Computed values

[r2SCAN+D3(BJ)] PtSnTe3S (P3m1), uniaxial strain ε = +0.5% along [11-20]: lowest zone-center optical phonon frequency (negative if imaginary) = 28.01 cm-1
[PET-OMat-S (machine-learned potential)] MnIrCoGe (F-43m), at 6 GPa: lowest zone-center optical phonon frequency (negative if imaginary) = 174.3 cm-1
[PET-OMAD-S+D3(BJ) (machine-learned potential)] CsRb2Au3Sb2 (R-3m): lowest zone-center optical phonon frequency (negative if imaginary) = 39.00 cm-1
[r²SCAN] MnAl5 (P-62m): lowest zone-center optical phonon frequency (negative if imaginary) = 180.2 cm-1
[r²SCAN] ZnAl2Se4 (I-42m): lowest zone-center optical phonon frequency (negative if imaginary) = 92.00 cm-1
[PET-OMat-S (machine-learned potential)] WRu2Zn (Fm-3m), at p = 7.5 GPa: lowest zone-center optical phonon frequency (negative if imaginary) = 140.5 cm-1
[rVV10] GaB2 (P6/mmm), same cell size and shape as AlB2: lowest zone-center optical phonon frequency (negative if imaginary) = 160.8 cm-1
[r²SCAN] Ti3Au (P4/mmm), +2% biaxial strain parallel to (001): lowest zone-center optical phonon frequency (negative if imaginary) = 102.6 cm-1
[GFN1-xTB (tight binding)] PbTe (P6_3/mmc), uniaxial strain ε = +1.6% along [11-20]: lowest zone-center optical phonon frequency (negative if imaginary) = 57.06 cm-1
[GGA-PBEsol] Al5P3As2 (Cm): lowest zone-center optical phonon frequency (negative if imaginary) = 85.07 cm-1
[PET-OMAD-S (machine-learned potential)] Cu3Sn (P6_3/mmc), +1.5% shear, axes [1-100] and [11-20]: lowest zone-center optical phonon frequency (negative if imaginary) = 91.12 cm-1
[HSE] SrRhSi3 (I4mm): lowest zone-center optical phonon frequency (negative if imaginary) = 144.5 cm-1
[PET-OMat-S (machine-learned potential)] TiPtAg2 (P21/m): lowest zone-center optical phonon frequency (negative if imaginary) = 66.48 cm-1
[r²SCAN] YZrCu2In2 (P-6m2): lowest zone-center optical phonon frequency (negative if imaginary) = 94.41 cm-1
[r2SCAN+D3(BJ)] MgCd2ZnSe4 (R3m): lowest zone-center optical phonon frequency (negative if imaginary) = 27.06 cm-1, mean clamped-ion dielectric constant = 5.864, n_avg (long-wavelength limit, mean over directions) = 2.422
[Stillinger-Weber (force field)] Hg3Zn3Se4Te2 (Cm): lowest zone-center optical phonon frequency (negative if imaginary) = 49.00 cm-1
[MACE-MPA-0 (machine-learned potential)] TaRuNiCu (I-4m2): lowest zone-center optical phonon frequency (negative if imaginary) = 135.6 cm-1
[GGA-PBEsol] Cu2CdPbSTe3 (Cm), same cell size and shape as Cu2CdGeSTe3: lowest zone-center optical phonon frequency (negative if imaginary) = 20.69 cm-1
[r²SCAN] V3N (P6_322), same cell size and shape as Fe3N: lowest zone-center optical phonon frequency (negative if imaginary) = -97.71 cm-1
[DFT-LDA] Si2GeSn (R-3m): lowest zone-center optical phonon frequency (negative if imaginary) = 54.35 cm-1
[r²SCAN] CsCaClBr2 (Cmcm): lowest zone-center optical phonon frequency (negative if imaginary) = 40.52 cm-1
[rVV10] MgAcGeBr (R-3m), at p = 1.5 GPa: lowest zone-center optical phonon frequency (negative if imaginary) = 38.14 cm-1
[HSE] Cd4ZnSe2Te3 (Imm2): lowest zone-center optical phonon frequency (negative if imaginary) = 32.06 cm-1
[GGA-PBEsol] Sc3InBN5 (Imm2): lowest zone-center optical phonon frequency (negative if imaginary) = -698.0 cm-1